Simulation summary

MnCrSe2 in P-3m1 | DFT-PBE | D_calc 5.99 g cm⁻³ | energy relative to competing phases 102 meV atom⁻¹ | E_coh 3.67 eV atom⁻¹ | N(E_F) 0.59 per eV per atom
Ca3Y2Sb4 in P-3m1 | DFT-r2SCAN | D_calc 4.21 g cm⁻³ | energy relative to competing phases 208 meV atom⁻¹ | E_coh 3.85 eV atom⁻¹